Calculated properties

HfTiRh2As2 (P-4m2) | r2SCAN+rVV10 | energy of mixing from TiRhAs and HfRhAs in the F-43m structure 8.362 meV/atom